Calculated properties

Crystal & Space group & Case & Method & Remark & Result \\
\hline
Nb2 Ni1 Te5 & Cmcm & - & r2SCAN+rVV10 & - & plasma frequency 1.00 eV; rms Fermi velocity 2.05 ×10⁵ m/s; resistivity times mean free path 117 ×10⁻¹⁶ Ω m²; lowest plasma frequency 0.33 eV; highest plasma frequency 1.47 eV; resistivity times mean free path along best axis 59.9 ×10⁻¹⁶ Ω m² \\
Pt5 Rh1 Ti2 & Pbam & - & r²SCAN & - & states at Fermi level with spin-orbit coupling 0.47 per eV per atom; cohesive energy with spin-orbit coupling 5.94 eV/atom \\
Cs2BiGaBr6 & I4/m & - & r2SCAN+rVV10 & - & hole mass (in the ab plane) 0.10 m_e; hole mass (along c) 0.090 m_e \\
Ag3 Pt1 Sb1 Te4 & P2$_1$/c & - & r2SCAN+rVV10 & - & density 8.44 g/cm³; energy above competing phases 41 meV/atom; cohesive energy 3.33 eV/atom; states at Fermi level 0.26 per eV per atom \\
Fe3 Ir1 Nb2 & P6$_3$/mmc & - & r²SCAN & - & volume 14.3 Å³ per atom \\
O12 Te1 Tl6 & R$\bar{3}$ & n-type conduction & r2SCAN+SOC & The undoped crystal's own electrons and holes change the coefficient by 10 μV/K or more up to 10¹⁸ per cm³ at 300 K, up to 10¹⁹ at 600 K and up to 10¹⁹ at 900 K, and the second set's often at heavier doping and lower temperature too. Those values hang on the gap, and on giving electrons and holes the same relaxation time. r2SCAN usually makes a gap too narrow. HSE06 gives these bands a gap of 0.81 eV & highest power factor over relaxation time (with a coefficient of at least 100 microvolt per K, 300 K) 1.5 ×10¹⁰ W/(m K² s) \\
Al1 N2 Sc1 & R3m & under 12 GPa & GGA-PBEsol & without LO-TO splitting & highest zone-center phonon 748 cm⁻¹ \\
Ge1 O4 Si1 & P3$_1$21 & germanium on the silicon site, in the growth environment that most promotes this defect & r2SCAN with HSE06 band edges & further charges may be stable & formation energy with Fermi level at valence band top (charge 0) 0.31 eV \\
In$_x$Ga$_{1-x}$Sb (x = 0.1875)/In$_{0.1875}$Al$_{0.8125}$As$_{0.1875}$Sb$_{0.8125}$ on a (001) GaSb substrate & - & - & HSE06+SOC & - & electron barrier from the first layer into the second 0.543 eV; hole barrier from the first layer into the second 0.489 eV; calculated first layer's gap 0.425 eV \\
Cu1 K4 O2 S1 Tl1 & P4/mmm & - & HSE06 & - & calculated band gap 2.54 eV \\
Al3 Ge2 Sc3 Zn1 & P$\bar{6}$2m & - & PET-OMAD-S (machine-learned potential) & - & volume 17.3 Å³ per atom \\
Ge2 In1 Pt7 & I4/mmm & - & r²SCAN & - & quadrupole coupling size (Ge) 3.47 MHz; highest NQR line (Ge) 0.578 MHz \\
β-B2O3 & Cmc21 & holes & r2SCAN+SOC & - & Seebeck coefficient at 900 K (doping 1e+18 per cm³) 870 μV/K; Seebeck coefficient at 900 K (doping 1e+19 per cm³) 671 μV/K; Seebeck coefficient at 900 K (doping 1e+20 per cm³) 473 μV/K; Seebeck coefficient at 900 K (doping 1e+21 per cm³) 275 μV/K \\
Ba2 Bi1 La1 O6 & C2/m & n-type conduction & r2SCAN+SOC & - & Seebeck coefficient at 600 K (doping 1e+18 per cm³) -524 μV/K; Seebeck coefficient at 600 K (doping 1e+19 per cm³) -331 μV/K; Seebeck coefficient at 600 K (doping 1e+20 per cm³) -172 μV/K; Seebeck coefficient at 600 K (doping 1e+21 per cm³) -70 μV/K \\
In1 La4 O12 Sc3 & P$\bar{1}$ & - & r2SCANh & - & calculated smallest direct gap 5.810 eV \\
P2 Sc1 Se7 Tl1 & C2 & - & r2SCAN+rVV10 & - & energy above hull 0.0 meV/atom; cohesive energy 3.56 eV/atom; density 4.61 g/cm³; formation energy with spin-orbit coupling -0.579 eV/atom \\